Crystal  Space group  System  Functional  Remark  Calculated smallest direct gap [eV]
CdHg2ZnTe4  I-4  +1.6% biaxial strain in the (001) plane, other dimensions held  WC  doubtful: the gap is so narrow that the bands may be crossed or inverted  0.056